Simulation summary

Task: estimate the r²SCAN+rVV10 result for an I interstitial defect in ordered Mg$_{0.2}$Hg$_{0.8}$Te (No. 119).
Answer: volume change on inserting one I atom 42.2 Å^3 and change in total cell magnetisation on addition of one iodine atom 0.00 Bohr magnetons